{"formula": "Al3La2Sn", "sg": "#191", "xc": "r2SCAN", "bulk modulus [GPa]": 65}
{"formula": "Fe4InTi", "sg": "#216", "xc": "MACE-MPA-0 (machine-learned potential)", "bulk modulus [GPa]": 145}
{"formula": "B2MgO6Ra2", "sg": "#166", "xc": "r2SCAN", "bulk modulus [GPa]": 89}
{"formula": "A-site-ordered perovskite Cu3Fe4NdO12", "xc": "r2SCAN+U", "bulk modulus [GPa]": 209}
{"formula": "ZnCoSe2", "sg": "P-4m2", "xc": "r2SCAN", "bulk modulus [GPa]": 65}
{"formula": "HfTi4Mn", "sg": "C2/m", "xc": "r2SCAN", "bulk modulus [GPa]": 130}
{"formula": "AlCo3Ti2", "sg": "#65", "xc": "PET-OMat-S (machine-learned potential)", "bulk modulus [GPa]": 163}
{"formula": "Ir2PdZn4", "sg": "#139", "xc": "r2SCAN", "bulk modulus [GPa]": 172}